DFT results

Task: estimate the r2SCAN+rVV10 result for Bi2 Hf1 O6 Pb1 [R3, no. 146].
Answer: unit cell volume (hexagonal axes, Z = 3) 460.6 Å³